DFT results

[r2SCAN with HSE06 band edges] LiBeP (lithium beryllium phosphide) (space group P4/nmm), point defect Beᵢ, in the growth that favours it most (remark: further charges may be stable): defect formation energy at the valence band maximum (q = +2) = 0.89 eV, defect formation energy at the valence band maximum (q = +1) = 2.28 eV, defect formation energy at the valence band maximum (q = 0) = 3.86 eV, defect formation energy at the valence band maximum (q = -1) = 5.03 eV, defect formation energy at the valence band maximum (q = -2) = 7.19 eV
[r2SCAN with spin–orbit coupling] Ti3Mn3SiAs2 (space group P-62m): magneto-crystalline anisotropy energy density K_MCA = -0.22 MJ/m³, magnetocrystalline anisotropy energy = -0.061 meV per magnetic atom, spin magnetization = 0.67 T
[r2SCAN+rVV10] C13H11N3O2Os (space group P-1): spin-orbit-corrected cohesive energy E_coh = 5.26 eV atom⁻¹
[PET-OMat-S (machine-learned potential)] Al₂GaTe₃ (aluminum gallium telluride) (space group C2/m): volume = 25.7 Å3/atom
[r2SCAN+rVV10] CsTbSiS₄ (space group P2₁2₁2₁), at 300 K: phonon frequency below which 50% of the heat is carried for a grain size of 100 nm = 43 1/cm, phonon frequency below which 90% of the heat is carried for a grain size of 100 nm = 148 1/cm
[r2SCAN] Ba₂BiCoO₆ (barium bismuth cobalt oxide) (space group I4/mmm), (101) facet, top layer half a layer of Co, then O: site-projected magnetic moment of the outermost Co atoms = 2.55 μB
[r2SCAN] DyRuSi (dysprosium ruthenium silicide) (space group Pnma): colour parameter L* = 74, CIELAB a* = 3, CIE b* = 1, CIE 1976 a,b chroma = 4
[MACE-MPA-0 (machine-learned potential)] Hf2NbRh6Zn3 (space group Immm), -2.25% uniaxial strain along [010]: lowest q = 0 optical phonon frequency ν_opt (minus sign if imaginary) = 45.75 1/cm
[r2SCAN] TiHf₂NbO₈ (titanium hafnium niobium oxide) (space group Cmmm), point defect V_O[0] (next to 2 Hf and 1 Ti), 24-atom cell: average outward breathing displacement of the defect's nearest neighbours = -0.046 Å, maximum atomic displacement in the host lattice = 0.099 Å
[r2SCAN] intermetallic NiRu₃Ir₁₂ (space group P4/mmm): magnetization M = 0.00 Bohr magnetons per atom
[r2SCAN] LiCa₂Pt₄Ge₃ (lithium calcium platinum germanide) (space group P4̄m2): real part of the dielectric function at 633 nm = -6.8, imaginary part of the relative permittivity at 633 nm = 12
[r2SCAN] Sr3Ni (space group Pnma): Fermi-level DOS projected onto Sr 4d orbitals (per eV per Sr atom) = 0.53, Fermi-level DOS projected onto Ni 3d orbitals (per eV per Ni atom) = 0.27